Calculated properties

Formula & Symmetry & System & Theory & Remark & Work function φ [eV] \\
\hline
Mg5In6Al & Immm & (001) surface, 13.6 Å film & DFT (PBEsol) & - & 3.95 \\
SrPbZn2O2S2 & #156 & 2D sheet, 2-layer & rev-vdW-DF2 & doubtful & 7.24 \\
beta-WB(001) surface & - & terminated by WB over WB & r2SCAN meta-GGA & - & 4.50 \\
titanium cobalt germanide (TiCoGe) & - & (10$\bar{1}$0) surface slab, film thickness ~10 Å, plane indexed on the ordered lattice, Ni replacing the outermost Co atoms & DFT (PBEsol) & - & 4.95 \\
orthorhombic intermetallic Ho$_2$Rh$_3$Sn$_5$(100) surface & Cmc2$_1$, No. 36 & - & r2SCAN meta-GGA & - & 4.29 \\
Fe2Al3Si3 & P21/c & (010) surface, ending in Al over Fe4Al4Si6 & r2SCAN meta-GGA & - & 4.50 \\
ullmannite-type BiIrSe(110) surface & - & terminated by Bi over BiIrSe & r2SCAN meta-GGA & - & 4.43 \\
orthorhombic intermetallic WPd$_2$(015) surface & Immm, No. 71 & - & DFT (PBEsol) & - & 5.09 \\
monoclinic intermetallic Ni$_7$Zn$_3$(010) surface & C2/m, No. 12 & 7.2 Å thick film & r2SCAN meta-GGA & doubtful & 4.73 \\
tetragonal strontium rhodium gallium antimonide (Sr$_2$Rh$_4$GaSb$_3$) & P$\bar{4}$m2, No. 115 & (101) slab, terminated by a half layer of Sr over RhSb & r2SCAN meta-GGA & - & 2.87 \\
trigonal titanium tin niobium nitride (Ti$_2$Sn$_2$Nb$_2$N$_3$) & P$\bar{3}$m1, No. 164 & (0001) slab & r2SCAN meta-GGA & - & 4.79 \\
orthorhombic Bi$_3$GeS$_6$(010) surface & Cmc2$_1$, No. 36 & terminated by Bi (out of 3 Bi) over 2 S & r2SCAN+rVV10 & - & 4.06 \\
orthorhombic intermetallic VNiPt(151) surface & Cmcm, No. 63 & - & r2SCAN meta-GGA & - & 4.64 \\
C15 CaPd$_2$(100) surface & Fd$\bar{3}$m, No. 227 & terminated by a half layer of Ca over 2 Pd & r2SCAN meta-GGA & - & 3.43 \\
rhombohedral intermetallic TaNi$_3$(0001) surface & R$\bar{3}$m, No. 166 & 19.2 Å thick film & HISS & - & 5.08 \\
orthorhombic ruthenium iridium oxide (Ru$_7$IrO$_{16}$) & Immm, No. 71 & (011) slab, terminated by a half layer of Ru over O, RuO$_2$, O, Ru, O, RuO$_2$, O, Ru, O and RuO$_2$ & r2SCAN meta-GGA & - & 4.98 \\
orthorhombic barium strontium germanide (BaSrGe$_3$) & Cmcm, No. 63 & (001) slab, 6.3 Å thick film & HSE06 hybrid DFT & - & 3.22 \\
rhombohedral intermetallic Nb$_6$Zn$_7$(0001) surface & R$\bar{3}$m, No. 166 & terminated by Nb over Zn & r2SCAN meta-GGA & - & 3.93 \\
orthorhombic uranium ruthenium boride (URuB$_4$) & Cmmm, No. 65 & (010) slab, 9.3 Å thick film & HSE06 hybrid DFT & - & 3.30 \\
tetragonal tantalum cobalt aluminum antimonide (Ta$_2$Co$_2$AlSb) & I$\bar{4}$2d, No. 122 & (001) slab, terminated by a half layer of Co over Ta$_2$AlSb & r2SCAN meta-GGA & - & 3.61 \\
SrMgAu5 & I-4m2 & (100) surface, 10.7 Å film & HSE06 hybrid DFT & - & 4.26 \\
tetragonal magnesium scandium germanide (MgSc$_2$Ge$_2$) & P4/mbm, No. 127 & (101) slab, 12.0 Å thick film & DFT (PBEsol) & - & 3.56 \\
Hf4AlSi4 & C2/m & (11-2) surface, ending in Si over Hf & r2SCAN meta-GGA & - & 4.38 \\
Zr4O & R-3 & (0001) surface, ending in 3 Zr over O and 3 Zr & r2SCAN meta-GGA & - & 4.30 \\